DFT results

B-type Y2O3, O monovacancy, Wyckoff 4i, at 0.03 0 0.66 in direct coordinates by r2SCAN with HSE06 band edges (remark: further charges may be stable) → number of unpaired electrons in the +2 charge state 0.00, number of unpaired electrons in the +1 charge state 1, number of unpaired electrons in the 0 charge state 0.00, number of unpaired electrons in the -1 charge state 1, number of unpaired electrons in the -2 charge state 0.00
Sr2Hf3O8 (C2/m), F on O's site, site 8j at 0.1 0.22 0.89 by r2SCAN with HSE06 band edges (remark: further charges may be stable) → number of unpaired electrons in the +1 charge state 0.00, number of unpaired electrons in the 0 charge state 1
CdAl4As4Se (R3m), Cd vacancy by r2SCAN with HSE06 band edges (remark: further charges may be stable) → number of unpaired electrons in the -1 charge state 1, number of unpaired electrons in the -2 charge state 0.00
cubic InAs (F-43m), In antisite on the As site by r2SCAN+rVV10 with HSE06 band edges → number of unpaired electrons in the +2 charge state 0.00, number of unpaired electrons in the +1 charge state 1, number of unpaired electrons in the 0 charge state 0.00
Na4GeO4 (P-1), substitutional F impurity at the O site, Wyckoff 2i, at 0.2 0.97 0.62 in direct coordinates by r2SCAN with HSE06 band edges → number of unpaired electrons in the +1 charge state 0.00, number of unpaired electrons in the 0 charge state 1, number of unpaired electrons in the -1 charge state 0.00
K2Ca6Si4O15 (P2/c), substitutional N impurity at the O site, 2e (0, 0.26, 0.25) by r2SCAN with HSE06 band edges → number of unpaired electrons in the 0 charge state 1, number of unpaired electrons in the -1 charge state 0.00
Al5C3N (P6_3/mmc), N self-interstitial by r2SCAN with HSE06 band edges → number of unpaired electrons in the +2 charge state 1, number of unpaired electrons in the +1 charge state 0.00, number of unpaired electrons in the 0 charge state 1, number of unpaired electrons in the -1 charge state 0.00
ordered CdGe0.5Si0.5P2 (I-4), substitutional As impurity at the Si site by r2SCAN with HSE06 band edges → number of unpaired electrons in the +1 charge state 0.00, number of unpaired electrons in the 0 charge state 1, number of unpaired electrons in the -1 charge state 0.00